First-principles data

Calculations on Fr2Te3 [Cmc21] with PBEsol yield a unit cell volume (Z = 4) of 881.1 Å³. Calculations on Li$_{6}$Mn$_{2}$ON$_{2}$S [P4mm, tetragonal] with r²SCAN yield a unit cell volume (12 atoms) of 128.9 Å³.